Computed values

When AgBaI$_3$ (C2/m) is calculated with HSE, the theoretical electronic band gap is 3.75 eV.
We ran r²SCAN on Cd$_3$Se$_3$TeZn (Cm) (uniaxial [100] strain of +0.75%) and found that its lowest ω$_{opt}$(Γ) (< 0 if imaginary) is 30.23 cm⁻¹.
When BeCu$_2$SiTe$_4$ (I-42m) is calculated with r²SCAN, the conduction-band effective mass is 0.26 m_e.
We ran r2SCAN+rVV10 on PaPo$_4$Rb$_3$ (Cmmm) and found that its distance between the nearest protactinium and polonium atoms is 3.01 Å and its distance between the nearest rubidium and polonium atoms is 3.59 Å.
When NiAs-type CoSb is calculated with r²SCAN (remark: metallic, and in good metals electrons carry most of the heat), the ratio of bulk to shear moduli (K/G) is 1.50, the speed of sound (longitudinal) is 4.88 km s⁻¹, the speed of sound (transverse waves) is 2.90 km s⁻¹, the average elastic wave velocity v$_m$ is 3.21 km s⁻¹, the Debye temperature (Θ$_D$) is 374 K and the κ$_{ph}$,min is 0.91 W/(m·K).
When a (1 1 1)-oriented chi-C$_2$Fe$_5$ surface is calculated with r²SCAN, the work function is 3.93 eV.
When Ca$_4$N$_4$Ti (P-43n) (ISPIN = 1) is calculated with r²SCAN, the calculated density is 3.28 g cm⁻³ and the E$_{coh}$ is 4.85 eV/atom.
We ran r²SCAN on GeP$_4$SnZn$_2$ (I-4) and found that its conduction-band effective mass is 0.28 m_e.
We ran r2SCAN+rVV10 on MnP-type PRu and found that its mean atomic volume is 13.4 Å³ per atom.
We ran r²SCAN on IrRuScZr (F-43m) and found that its distance between the nearest scandium and iridium atoms is 2.80 Å and its distance between the nearest zirconium and ruthenium atoms is 2.80 Å.
We ran r²SCAN on N$_4$Sc$_2$W (P2$_1$/m) and found that its net magnetization is 0.00 μ_B/atom.
When Al$_3$C$_4$Si$_2$Ti$_3$ (P-3m1) is calculated with PET-OMat-S (machine-learned potential), the isotropic shear modulus μ (Hill approximation) is 56.93 GPa, the aggregate Young's modulus Y (VRH) is 151.6 GPa, the C11 is 299.6 GPa, the C12 is 86.82 GPa, the C13 is 80.19 GPa and the C33 is 261.7 GPa.
We ran HISS+SOC on cubic PtGaAlIn$_6$O$_8$ (#216) and found that its theoretical electronic band gap is 2.19 eV.
We ran r²SCAN on C$_4$TaTi$_3$ (Pm-3m) and found that its calculated density is 7.43 g cm⁻³, its energy relative to competing phases is 0 meV per atom, its E$_{coh}$ is 7.52 eV/atom and its total DOS at the Fermi energy is 0.21 per eV per atom.
When Cl$_3$CuH$_2$O$_2$Pb$_2$ (I4$_1$/acd) is calculated with r2SCAN+rVV10, the distance to the convex hull is 13 meV per atom, the E$_{coh}$ is 3.66 eV/atom, the calculated density is 5.78 g cm⁻³ and the SOC-corrected formation energy is -1.137 eV/atom.
We ran r²SCAN on La$_2$O$_5$Se$_2$Zr$_2$ (I4/mmm) (evaluated at temperature T = 600 K) and found that its phonon thermal conductivity is 3.5 W/(m·K), its isotopically pure lattice thermal conductivity is 3.5 W/(m·K), its lattice contribution to the thermal conductivity with 100 nm grains is 2.7 W/(m·K), its lattice heat diffusivity is 1.6 mm²/s, its isochoric heat capacity Cv is 2.10 MJ/(m³ K) and its specific-heat-weighted anharmonic phonon linewidth in percent of frequency is 5.1.
We ran r²SCAN on Co$_2$Ni$_3$Ti$_4$ (C2/m) and found that its elastic stiffness constant C$_{11}$ is 242 GPa, its elastic stiffness constant C$_{12}$ is 123 GPa, its elastic stiffness constant C$_{13}$ is 120 GPa, its elastic stiffness constant C$_{22}$ is 194 GPa, its elastic stiffness constant C$_{23}$ is 138 GPa and its elastic stiffness constant C$_{33}$ is 255 GPa.
When CuCdCl$_4$·4H$_2$O (P-1) is calculated with HSE, the theoretical lowest direct bandgap is 3.61 eV.
When the $\mathrm{N_{O}}$ defect in monoclinic Al$_2$O$_9$Y$_4$ (Wyck. 4e, frac. coords 0.11 0.74 0.54, defect's lowest-energy growth limit) is calculated with r2SCAN with HSE06 band edges, the defect formation enthalpy with the Fermi energy at midgap is 1.74 eV.
We ran r²SCAN on N$_3$PSi (P2$_1$) (remark: signs depend on the cell's orientation) and found that its electro-optic coefficient r$_{22}$ is -1.00 pm/V, its electro-optic coefficient r$_{43}$ is 0.59 pm/V, its electro-optic coefficient r$_{32}$ is 0.58 pm/V, its electro-optic coefficient r$_{12}$ is 0.48 pm/V, its electro-optic coefficient r$_{61}$ is 0.35 pm/V and its electro-optic coefficient r$_{41}$ is -0.09 pm/V.
When Ni$_3$O$_6$Te (R3) is calculated with r2SCAN+U shifted to the HSE06 gap, the threshold energy for direct absorption of 1 per micrometer is 4.06 eV, the theoretical energy difference ΔE (absorption onset minus band gap) is 0.69 eV, the threshold energy for direct absorption of 10 per micrometer is 4.60 eV, the direct optical absorption coefficient α at λ = 589 nm is 0.00 per μm and the ideal solar cell efficiency for a 0.5 μm thick absorber with direct absorption only is 0.3 %.
We ran r²SCAN on Cl$_2$Eu$_7$F$_{12}$ (P-6) and found that its conduction-band effective mass is 0.61 m_e.
We ran r²SCAN on Ca4MgSi2N6 (Fddd) and found that its conduction-band effective mass is 0.50 m_e.
We ran DFT-LDA on the $\mathrm{V_{Ir}}$ (q = 0) defect in Ga$_6$Ir$_2$Rh (P-3m1) (supercell of 36 atoms) and found that its DOS near E$_F$ (about ±0.4 eV) is 0.431 states/eV per atom.
We ran r²SCAN on AuO$_2$Sc (R-3m) and found that its bulk modulus is 150 GPa.
We ran r2SCAN+rVV10 on Sb(0001) deposited on N-terminated tungsten carbide-structured TaN(10−12) and found that its separation work is 0.560 J m⁻², its min(W$_{sep}$, 2γ_metal) is 0.559 J m⁻² and its interface distance d$_{int}$ is 2.03 Å.
We ran rVV10 on the $\mathrm{I_{Se}}$ defect (next to 6 Bi) in Bi$_5$SbSe$_2$Te$_7$ (P1) (on 1 of 4 sublattice sites) (remark: doubtful) and found that its substitutional energy is 0.06 eV.
When Rh$_3$SrZr$_2$ (P4/mmm) is calculated with r²SCAN, the mean atomic volume is 19.7 Å³ per atom.
We ran HSE06 + spin-orbit coupling on electron carriers in GaInSe$_3$TeZn (P1) and found that its maximum PF/τ at 300 K is 2.1 ×10¹⁰ W/(m K² s), its maximum PF/τ at 600 K is 8.2 ×10¹⁰ W/(m K² s) and its maximum PF/τ at 900 K is 18 ×10¹⁰ W/(m K² s).
We ran r²SCAN on Y3Mg3PtSi2 (P-62m) and found that its electric field gradient (EFG) V$_{zz}$ at yttrium nuclei is -2.10 ×10²¹ V/m², its EFG asymmetry parameter η at the Y site is 0.53, its electric field gradient (EFG) V$_{zz}$ at magnesium nuclei is 1.08 ×10²¹ V/m², its EFG asymmetry parameter η at the Mg site is 0.75, its Mg quadrupolar coupling constant C$_Q$ (absolute value) is 5.18 MHz and its highest nuclear quadrupole resonance frequency of magnesium is 1.43 MHz.
When B$_6$Ba$_2$O$_{12}$Pb (R-3) is calculated with r²SCAN, the theoretical electronic band gap is 4.54 eV.
When Au$_2$Pd$_3$Ti$_2$ (C2/m) is calculated with r²SCAN, the g(E$_F$) is 0.65 per eV per atom.